Calculated properties

| Formula | Space group | Theory | Remark | Result |
|---|---|---|---|---|
| BaNbF6 | Fm-3m | r2SCAN | doubtful: the average over energy may be far from the value at the Fermi level itself, and can even change the other way | density of electronic states g(E) within roughly 0.2 eV on either side of the Fermi level 1.842 states/eV per atom |
| rhombohedral aluminum arsenite | R-3, rhombohedral | r2SCAN+D4 | - | bulk modulus B0 55 GPa |
| orthorhombic Pd3Pt3Al2 | Pmmm, orthorhombic | r2SCAN | - | palladium 4d density of states at the Fermi energy per eV per palladium atom 0.88; platinum 5d density of states at the Fermi energy per eV per platinum atom 0.88; aluminum 3p density of states at the Fermi energy per eV per aluminum atom 0.11 |
| orthorhombic Sr3Ag2Ge3 | Cmcm, orthorhombic | r2SCAN | - | strontium 4d density of states at the Fermi energy per eV per strontium atom 0.37; silver 4d density of states at the Fermi energy per eV per silver atom 0.068; germanium 4s density of states at the Fermi energy per eV per germanium atom 0.011; germanium 4p density of states at the Fermi energy per eV per germanium atom 0.67 |
| Cu2GeTe3(010) (Imm2)/GaAs(100) (F-43m) stack | - | r2SCAN+rVV10 | - | closest atomic contact across the interface 2.35 angstrom |
| monoclinic Ga6As5Sb | Cm, monoclinic | HSE06 | - | theoretical energy band gap 0.75 eV |
| orthorhombic MnGeO | Imm2, orthorhombic | r2SCAN | - | C44 37.9 GPa; C55 13.3 GPa; C66 60.1 GPa |
| monoclinic Ni3SnSb5 | P2/m, monoclinic | r2SCAN | - | electric field gradient (EFG) Vzz at tin nuclei -9.82 ×10²¹ V/m²; quadrupole asymmetry parameter for tin 0.61 |